With r2SCAN+rVV10, we obtain for Sn2HfO4 in P4_2/mbc a splitting between the lowest and next conduction bands at the conduction band minimum of 0.73 eV, a minimum energy spacing between the highest and second-highest valence bands near the band edge of 0.00 eV, a hole effective mass in the lightest direction of 1.46 m₀, a maximum eigenvalue of the hole effective-mass tensor of 2.97 m₀, a magnitude of the exchange splitting of the valence band edge of 0.00 eV and an energy separation to the next band at the valence band maximum of 0.24 eV.
With r2SCAN+rVV10, we obtain for β-TeO3(01-12) grown on cubic HfO2(110), fit 2 a W_sep of 1.17 J/m², a smallest cross-interface atomic separation of 2.06 Å and an interface dipole barrier of 1.45 eV.
Calculations on MgMnSc4S8 in R3m with r2SCAN yield a constant-volume specific heat capacity at 298 K of 0.610 J/(g K).
Calculations on La3(BO3)S3 in P-1 with r2SCAN yield a constant-volume specific heat capacity at 298 K of 0.351 J/(g K).
With DD-RSH-CAM, we obtain for CdCaPH in P6_3mc (biaxially strained by +1% in the (0001) plane) a calculated lowest direct band-gap energy E_dir of 2.198 eV.
Calculations on conduction-band electrons in NbCu3O4 in I-42m with r2SCAN+SOC (remark: The undoped crystal's own electrons and holes change the coefficient by 10 μV/K or more up to 10¹⁹ per cm³ at 300 K, up to 10²⁰ at 600 K and up to 10²⁰ at 900 K, and the second set's often at heavier doping and lower temperature too. Those values hang on the overlap, and on giving electrons and holes the same relaxation time. r2SCAN can close a real gap. HSE06 gives these bands a gap of 1.35 eV) yield a S at carrier concentration 1e+18 cm⁻³ and T = 300 K of -40 uV/K, a S at carrier concentration 1e+19 cm⁻³ and T = 300 K of -46 uV/K and a S at carrier concentration 1e+20 cm⁻³ and T = 300 K of -65 uV/K.
Calculations on Na2Cu7O14Se4Cl4 in P-1 with r2SCAN+U yield a mean net atomic charge of Na from Bader analysis of 0.89 e, a mean net atomic charge of Cu from Bader analysis of 1.20 e, a mean net atomic charge of Se from Bader analysis of 2.09 e, a mean net atomic charge of Cl from Bader analysis of -0.65 e and a mean net atomic charge of O from Bader analysis of -1.14 e.
Calculations on VLiK2O4 in C2/m with r2SCAN yield a √⟨u_a²⟩ of V at 298 K of 0.100 Å, an rms displacement of V along the b axis at 298 K of 0.094 Å, a u_rms of V along c at 298 K of 0.081 Å, a √⟨u_a²⟩ of O at 298 K of 0.142 Å, an rms displacement of O along the b axis at 298 K of 0.131 Å and a u_rms of O along c at 298 K of 0.123 Å.
With r2SCAN+rVV10 shifted to the HSE06 gap, we obtain for PaCdCl6 in R-3 a n(0) of 1.81, an electronic part of the relative permittivity (εel) of 3.27, an index of refraction at 589 nm of 1.84, a long-wavelength birefringence of 0.002, a Δn(589 nm) of 0.002 and an Abbe number of 39.
Calculations on CaMg2CrN4 in Pmn21 with r2SCAN+SOC yield an undoped Seebeck coefficient α at 900 K (scattering rate ∝ DOS) of -153 uV/K.
With r2SCAN with HSE06 band edges, we obtain for the V_{O} defect in double perovskite TaInBa2O6 (remark: further charges may be stable) a (-2/-1) charge transition level above the VBM of 5.30 eV and a (-2/-1) charge transition level below the CBM of 0.58 eV.
Calculations on CuPdCa2N in P4/mmm with r2SCAN yield a calculated energy gap of 0.0 eV.
With r2SCAN+rVV10 with HSE06 band edges, we obtain for a trigonal AgScSe2(10-10)/CaFe2O4-type SrIn2O4(100) junction a valence band lineup (AgScSe2 measured from SrIn2O4) of 2.29 eV and a conduction band lineup (AgScSe2 measured from SrIn2O4) of 0.15 eV.
Calculations on PaCd2Na3S6 in C2/m with r2SCAN yield a ΔE_hull of 17 meV/atom, an E_coh per atom of 3.84 eV/atom, a ρ_calc of 4.55 g/cm3 and a formation enthalpy with spin-orbit coupling of -1.391 eV/atom.
Calculations on BiSc4Sb3 in I4/mmm with r2SCAN+rVV10 yield a density of states at the Fermi level with spin-orbit coupling of 0.16 per eV per atom.
With r2SCAN+rVV10, we obtain for C5H9Al3FN2O12P3 in P-1 a ΔE_hull of 91 meV/atom, an E_coh per atom of 5.24 eV/atom and a ρ_calc of 2.16 g/cm3.
Calculations on NiMo3 in Pm-3n with r2SCAN (remark: without LO-TO splitting) yield an ω_max(Γ) of 286 cm⁻¹.
Calculations on Fe2Cs2I5Br in Cm with SCAN+rVV10 yield a magnetic moment of 0.8 μ_B/atom.
With r2SCAN, we obtain for CuFe8Zr3 in R3m a Cu-site Vzz of -0.32 ×10²¹ V/m², a Cu-site field-gradient asymmetry parameter of 0.00, an unsigned quadrupole coupling constant (QCC) of Cu of 1.68 MHz and a highest ν_NQR(Cu) of 0.840 MHz.
Calculations on VO2Te in C2/m with HSE06 yield a max. abs. magnetic moment per V atom (within atomic spheres) of 1.78 μB.
With r2SCAN+rVV10, we obtain for a (001) slab of Ir2SbO6 in C2/m an E_vac − E_VBM of 4.8 eV.
With r2SCAN with HSE06 band edges, we obtain for Na vacancy in Na2UO2(P2O7) in Pna21 (site 4a at 0.03 0.02 0, in the growth that favours it most) (remark: further charges may be stable) a charge-state 0 formation energy (EF at the VB maximum) of 1.25 eV and a charge-state -1 formation energy (EF at the VB maximum) of 2.79 eV.
Calculations on AgMgNaF6 in P312 with r2SCAN (remark: doubtful: the cells may be in different spin or electronic states, so their differences needn't come from the stated change) yield a wavenumber of the lowest-lying optical phonon at the Brillouin zone centre (negative if imaginary) of -142.3 cm⁻¹.
Calculations on BaB4O7 in P2_12_12 with r2SCAN yield a B0 of 165 GPa.